Calculated properties

* tetragonal Zr3Mn2In (space group No. 123): r²SCAN electrons per atom (filled shells, In 5p) 2.3, band centre from the Fermi level (filled shells, In 5p) -2.74 eV
* C16H14Cl3N3O (space group P-1): r2SCAN+rVV10 electrons per atom (filled shells, N 2p) 3.3, band centre from the valence band top (filled shells, N 2p) -5.69 eV, electrons per atom (filled shells, Cl 3p) 5.3, band centre from the valence band top (filled shells, Cl 3p) -2.65 eV
* cubic Sr3Pd20Ge6 (space group No. 225): r²SCAN electrons per atom (filled shells, Pd 4d) 9.4, band centre from the Fermi level (filled shells, Pd 4d) -2.87 eV, electrons per atom (filled shells, Ge 4s) 1.3, band centre from the Fermi level (filled shells, Ge 4s) -9.81 eV, electrons per atom (filled shells, Ge 4p) 2.8, band centre from the Fermi level (filled shells, Ge 4p) -4.12 eV
* monoclinic Fe2OF2 (space group No. 15): r2SCAN+U electrons per atom (filled shells, Fe 3d) 6.2, band centre from the valence band top (filled shells, Fe 3d) -3.40 eV, electrons per atom (filled shells, O 2p) 5.3, band centre from the valence band top (filled shells, O 2p) -3.82 eV, electrons per atom (filled shells, F 2p) 5.7, band centre from the valence band top (filled shells, F 2p) -5.87 eV
* triclinic C10H12CuN8O (space group No. 2): r2SCAN+rVV10 electrons per atom (filled shells, Cu 3d) 9.3, band centre from the valence band top (filled shells, Cu 3d) -2.16 eV, electrons per atom (filled shells, C 2p) 2.9, band centre from the valence band top (filled shells, C 2p) -5.76 eV, electrons per atom (filled shells, O 2p) 5.1, band centre from the valence band top (filled shells, O 2p) -4.59 eV
* triclinic C22H24N2O8 (space group No. 2): r2SCAN+rVV10 electrons per atom (filled shells, C 2p) 2.6, band centre from the valence band top (filled shells, C 2p) -4.91 eV, electrons per atom (filled shells, H 1s) 0.6, band centre from the valence band top (filled shells, H 1s) -5.46 eV, electrons per atom (filled shells, O 2p) 4.7, band centre from the valence band top (filled shells, O 2p) -4.03 eV
* monoclinic Ag(C6H4N2)2(NO3) (space group No. 5): r2SCAN+rVV10 electrons per atom (filled shells, N 2p) 3.0, band centre from the valence band top (filled shells, N 2p) -5.03 eV, electrons per atom (filled shells, H 1s) 0.6, band centre from the valence band top (filled shells, H 1s) -6.58 eV
* tetragonal ZrRuSn (space group No. 129): r²SCAN electrons per atom (filled shells, Zr 4d) 2.9, band centre from the Fermi level (filled shells, Zr 4d) -2.26 eV, electrons per atom (filled shells, Ru 4d) 7.4, band centre from the Fermi level (filled shells, Ru 4d) -2.47 eV, electrons per atom (filled shells, Sn 5s) 1.4, band centre from the Fermi level (filled shells, Sn 5s) -7.94 eV
* tetragonal HfNi9Sn2 (space group No. 123): r²SCAN electrons per atom (filled shells, Hf 5d) 3.3, band centre from the Fermi level (filled shells, Hf 5d) -3.08 eV, electrons per atom (filled shells, Ni 3d) 8.9, band centre from the Fermi level (filled shells, Ni 3d) -1.80 eV, electrons per atom (filled shells, Sn 5s) 1.5, band centre from the Fermi level (filled shells, Sn 5s) -8.57 eV
* Mg4IrZn2 (space group R-3m): r²SCAN electrons per atom (filled shells, Ir 5d) 8.7, band centre from the Fermi level (filled shells, Ir 5d) -2.49 eV, electrons per atom (filled shells, Zn 3d) 10, band centre from the Fermi level (filled shells, Zn 3d) -7.69 eV
* trigonal Na2CdSe2 (space group No. 156): r2SCAN+rVV10 electrons per atom (filled shells, Cd 4d) 10, band centre from the valence band top (filled shells, Cd 4d) -7.97 eV, electrons per atom (filled shells, Se 4p) 5.2, band centre from the valence band top (filled shells, Se 4p) -1.39 eV
* monoclinic CaLaCrVO6 (space group No. 7): r2SCAN+U electrons per atom (filled shells, V 3d) 2.9, band centre from the valence band top (filled shells, V 3d) -3.71 eV, electrons per atom (filled shells, O 2p) 5.0, band centre from the valence band top (filled shells, O 2p) -3.63 eV
* triclinic C13H18N2O3Sn (space group No. 2): r2SCAN+rVV10 electrons per atom (filled shells, Sn 5p) 1.3, band centre from the valence band top (filled shells, Sn 5p) -4.31 eV, electrons per atom (filled shells, C 2p) 2.8, band centre from the valence band top (filled shells, C 2p) -5.22 eV, electrons per atom (filled shells, O 2p) 4.5, band centre from the valence band top (filled shells, O 2p) -4.61 eV
* rhombohedral RbLi2Au2Sb2 (space group No. 166): r2SCAN+rVV10 electrons per atom (filled shells, Rb 4p) 6.0, band centre from the Fermi level (filled shells, Rb 4p) -11.73 eV, electrons per atom (filled shells, Au 5d) 9.7, band centre from the Fermi level (filled shells, Au 5d) -4.39 eV, electrons per atom (filled shells, Sb 5s) 1.7, band centre from the Fermi level (filled shells, Sb 5s) -9.02 eV
* tetragonal Ag2ZnBi (space group No. 123): r²SCAN electrons per atom (filled shells, Ag 4d) 9.9, band centre from the Fermi level (filled shells, Ag 4d) -5.17 eV, electrons per atom (filled shells, Zn 3d) 10, band centre from the Fermi level (filled shells, Zn 3d) -7.79 eV, electrons per atom (filled shells, Bi 6s) 1.9, band centre from the Fermi level (filled shells, Bi 6s) -11.01 eV
* cubic Fr6RaCl8 (space group No. 225): r2SCAN+rVV10 electrons per atom (filled shells, Cl 3p) 5.8, band centre from the valence band top (filled shells, Cl 3p) -0.44 eV
* AgAu2AlTe4 (space group I-42m): r2SCAN+rVV10 electrons per atom (filled shells, Ag 4d) 9.8, band centre from the Fermi level (filled shells, Ag 4d) -4.27 eV, electrons per atom (filled shells, Au 5d) 9.7, band centre from the Fermi level (filled shells, Au 5d) -4.14 eV, electrons per atom (filled shells, Al 3p) 1.9, electrons per atom (filled shells, Te 5s) 1.8
* triclinic Rb3Ag2HP4O14 (space group No. 2): r²SCAN electrons per atom (filled shells, P 3p) 1.1, band centre from the valence band top (filled shells, P 3p) -5.66 eV, electrons per atom (filled shells, O 2p) 5.0, band centre from the valence band top (filled shells, O 2p) -3.34 eV
* monoclinic Ba3EuIr2O9 (space group No. 15): r²SCAN electrons per atom (filled shells, Ir 5d) 6.5, band centre from the Fermi level (filled shells, Ir 5d) -4.33 eV, electrons per atom (filled shells, O 2p) 4.9, band centre from the Fermi level (filled shells, O 2p) -3.58 eV
* cubic Hf3Ni3Bi4 (space group No. 220): r²SCAN electrons per atom (filled shells, Hf 5d) 3.0, band centre from the valence band top (filled shells, Hf 5d) -2.30 eV, electrons per atom (filled shells, Ni 3d) 8.9, band centre from the valence band top (filled shells, Ni 3d) -1.99 eV, electrons per atom (filled shells, Bi 6s) 1.7, band centre from the valence band top (filled shells, Bi 6s) -11.38 eV
* TiTaCrCo (space group F-43m): r²SCAN electrons per atom (filled shells, Co 3d) 7.8, band centre from the Fermi level (filled shells, Co 3d) -2.51 eV
* tetragonal BaCu5In (space group No. 119): r²SCAN electrons per atom (filled shells, In 5p) 2.9, band centre from the Fermi level (filled shells, In 5p) -3.08 eV
* rhombohedral KScTeSe (space group No. 160): r2SCAN+rVV10 electrons per atom (filled shells, K 3p) 6.0, band centre from the valence band top (filled shells, K 3p) -14.20 eV, electrons per atom (filled shells, Sc 3d) 1.6, electrons per atom (filled shells, Te 5s) 1.8, band centre from the valence band top (filled shells, Te 5s) -10.46 eV, electrons per atom (filled shells, Te 5p) 4.9
* orthorhombic Mg6Ir5Zn (space group No. 65): r²SCAN electrons per atom (filled shells, Ir 5d) 8.6, band centre from the Fermi level (filled shells, Ir 5d) -1.99 eV, electrons per atom (filled shells, Zn 3d) 10, band centre from the Fermi level (filled shells, Zn 3d) -7.43 eV
* tetragonal La2AsS (space group No. 123): r2SCAN+rVV10 electrons per atom (filled shells, La 5d) 2.0, electrons per atom (filled shells, La 4f) 0.2, band centre from the Fermi level (filled shells, La 4f) -2.34 eV, electrons per atom (filled shells, As 4s) 1.4, band centre from the Fermi level (filled shells, As 4s) -10.53 eV, electrons per atom (filled shells, As 4p) 3.7
* β-Na2CuP2O7: r2SCAN+U electrons per atom (filled shells, Cu 3d) 9.2, band centre from the valence band top (filled shells, Cu 3d) -3.21 eV, electrons per atom (filled shells, P 3p) 1.1, band centre from the valence band top (filled shells, P 3p) -5.19 eV, electrons per atom (filled shells, O 2p) 5.1, band centre from the valence band top (filled shells, O 2p) -2.86 eV
* rhombohedral Cu2Au4AlSb (space group No. 166): r²SCAN electrons per atom (filled shells, Cu 3d) 9.8, band centre from the Fermi level (filled shells, Cu 3d) -2.68 eV, electrons per atom (filled shells, Au 5d) 9.7, band centre from the Fermi level (filled shells, Au 5d) -5.22 eV, electrons per atom (filled shells, Al 3p) 2.6, band centre from the Fermi level (filled shells, Al 3p) -4.79 eV
* monoclinic C18H10Cd2N4O12 (space group No. 12): r2SCAN+rVV10 electrons per atom (filled shells, N 2p) 3.5, band centre from the valence band top (filled shells, N 2p) -4.78 eV, electrons per atom (filled shells, H 1s) 0.5, band centre from the valence band top (filled shells, H 1s) -6.84 eV
* C4H8Li2N8O10 (space group P-1): r2SCAN+rVV10 electrons per atom (filled shells, H 1s) 0.4, band centre from the valence band top (filled shells, H 1s) -6.67 eV
* rhombohedral AcScGa2O6 (space group No. 148): r²SCAN electrons per atom (filled shells, Sc 3d) 1.1, band centre from the valence band top (filled shells, Sc 3d) -2.29 eV, electrons per atom (filled shells, Ga 4s) 0.5, band centre from the valence band top (filled shells, Ga 4s) -5.00 eV, electrons per atom (filled shells, Ga 4p) 0.7, band centre from the valence band top (filled shells, Ga 4p) -2.97 eV
* rhombohedral Li4CePu3S8 (space group No. 166): r²SCAN electrons per atom (filled shells, S 3p) 4.7, band centre from the valence band top (filled shells, S 3p) -3.36 eV
* rhombohedral Rb10Au4Se (space group No. 166): r²SCAN electrons per atom (filled shells, Rb 4p) 6.0, band centre from the Fermi level (filled shells, Rb 4p) -13.27 eV, electrons per atom (filled shells, Au 5d) 9.9, band centre from the Fermi level (filled shells, Au 5d) -4.17 eV, electrons per atom (filled shells, Se 4p) 5.4, band centre from the Fermi level (filled shells, Se 4p) -2.61 eV